First-principles data

GaBiS2 in C2/c
functional: MACE-MPA-0 (machine-learned potential)
unit cell volume (Z = 4): 372.3 Å³

W(AsO₃)(AsO₄) in #5
functional: r2SCANh
unit cell volume (Z = 4): 583.6 Å³
volume per atom: 14.59 Å³

CaCdHf2O6 in R-3
functional: r2SCAN
unit cell volume (hexagonal axes, Z = 6): 798.6 Å³

Au₂Ga₃Al₃ in #115
functional: PBEsol
unit cell volume: 134.3 Å³
number of formula units Z: 1

CuScSe₂ in #156
functional: HSE06+D3
unit cell volume (4 atoms): 80.60 Å³

NiSn₄ in #69
functional: LDA
unit cell volume: 449.7 Å³
number of formula units Z: 4
volume per atom: 22.48 Å³

Heusler Ni₂VGa
functional: LDA
unit cell volume: 181.6 Å³
number of formula units Z: 4
volume per atom: 11.35 Å³

willemite-II silicon nitride
functional: SCAN
unit cell volume: 266.2 Å³
number of formula units Z: 4

ruthenium diselenide in #205
functional: LDA
unit cell volume: 203.3 Å³
number of formula units Z: 4
volume per atom: 16.94 Å³

Cu2ZnPbS2Se2 in Fmm2
functional: r2SCAN+SOC
unit cell volume (Z = 4): 709.0 Å³
volume per atom: 22.16 Å³

Ca₂PdIrIn in #62
functional: PET-OMat-S (machine-learned potential)
unit cell volume: 457.4 Å³
number of atoms in the cell: 20

Ba2La2AgAuSe2Te4 in Amm2
functional: PET-OMAD-S (machine-learned potential)
unit cell volume (Z = 2): 736.8 Å³

Ge₄C in #12
functional: PET-OMAD-S (machine-learned potential)
unit cell volume: 356.8 Å³
number of formula units Z: 4

Zn3SSeTe in P3m1
functional: MACE-MPA-0 (machine-learned potential)
unit cell volume (6 atoms): 146.9 Å³

manganese phosphorus trisulfide in #12
functional: vdW-DF-cx
unit cell volume (Z = 4): 396.4 Å³

BaReN₃ in #160
functional: r2SCAN
unit cell volume (hexagonal axes, 15 atoms): 212.7 Å³

BaV₂F₁₂ in #1
functional: PET-MAD-S 1.6+D3(BJ) (machine-learned potential)
unit cell volume (15 atoms): 212.8 Å³

Ba₄TeO₃ in #221
functional: PBEsol
unit cell volume: 222.3 Å³
number of atoms in the cell: 8

Y₃Ni₆Zn₅ in #71
functional: r2SCAN
unit cell volume: 434.0 Å³
number of formula units Z: 2

IrWO₄ in #109
functional: r2SCAN
unit cell volume (24 atoms): 265.6 Å³
volume per atom: 11.07 Å³

Ba₂CdGeO₅ in #25
functional: PBE
unit cell volume: 157.6 Å³
number of formula units Z: 1
volume per atom: 17.51 Å³

Zn₃BiClI₂ in #6
functional: r2SCAN
unit cell volume (7 atoms): 230.8 Å³
volume per atom: 32.97 Å³

V₂Fe₂₁P₆ in #225
functional: PBE
unit cell volume (Z = 4): 1340 Å³

YCu₂As₂ in #62
functional: r2SCAN
unit cell volume (Z = 4): 362.6 Å³